CoPt2 in I4/mmm by DFT-r2SCAN -> unit-cell volume (6 atoms) 84.12 Å³
CsCoMn2O6 in P63/mcm by r2SCAN+U -> unit cell volume 297.8 Å³, number of formula units Z 2
Cs2MgSn3Se8 in P212121 by DFT-PBE -> unit cell volume (Z = 4) 2098 Å³
Ni21B6Pb2 in Fm-3m by DFT-PBE -> cell volume (Z = 4) 1204 Å³
ordered GeTe0.4S1.6 in I-4 by DFT-r2SCAN -> unit cell volume (60 atoms) 1604 Å³, volume per atom 26.73 Å³
BaYHO2 in Imma by DFT-r2SCAN -> cell volume V (20 atoms) 330.4 Å³
Na5AuAs2 in R-3m by r2SCAN+rVV10 -> unit cell volume (hexagonal axes, 24 atoms) 549.4 Å³
Li4AgGe in Cmcm by DFT-r2SCAN -> unit-cell volume (Z = 4) 358.6 Å³, volume per atom 14.94 Å³
AuBiOTe in P4/nmm by DFT-HSE06 -> cell volume (Z = 2) 166.8 Å³
thortveitite-type In2Ge2O7 in C2/m by MACE-MPA-0 (machine-learned potential) -> unit cell volume 296.5 Å³, number of formula units Z 2
Ruddlesden-Popper distrontium titanate in I4/mmm by r2SCAN+rVV10 -> unit-cell volume (Z = 2) 188.6 Å³
Fe3SnGe2 in P6/mmm by DFT-PBEsol -> conventional cell volume (6 atoms) 87.42 Å³
SrCa3Cu in Pm-3m by DFT-r2SCAN -> volume of the unit cell (Z = 1) 193.9 Å³
Sr2CdSi in Amm2 by PET-OMAD-S (machine-learned potential) -> unit cell volume (8 atoms) 243.6 Å³
Al7GaN4P4 in Pm by DFT-PBEsol -> unit-cell volume 238.8 Å³, number of atoms in the cell 16
ordered Mg0.5Zn0.5Te in P3m1 by DFT-PBEsol -> unit cell volume (8 atoms) 244.9 Å³, volume per atom 30.61 Å³
ScZnIn in P-62m by DFT-r2SCAN -> unit-cell volume (9 atoms) 180.8 Å³, volume per atom 20.09 Å³
LaY3In4S12 in Pm by r2SCAN+SOC -> cell volume V (Z = 1) 449.3 Å³, volume per atom 22.46 Å³
B2 PtAl by DFT-PBEsol -> unit cell volume 28.59 Å³, number of formula units Z 1, volume per atom 14.29 Å³
MnPt8 in I4/mmm by DFT-r2SCAN -> unit cell volume 272.5 Å³, number of formula units Z 2
Ag3IBr2 in P-3m1 by DFT-PBE -> volume of the unit cell 158.1 Å³, number of formula units Z 1
FePtRhGe in F-43m by SevenNet-0 (machine-learned potential) -> cell volume 233.4 Å³, number of atoms in the cell 16
HfTi5C6 in P-3m1 by PET-OMat-S (machine-learned potential) -> unit cell volume 127.4 Å³, number of atoms in the cell 12
MgAl2SiN4 in Pc by DFT-r2SCAN -> unit-cell volume (Z = 2) 167.8 Å³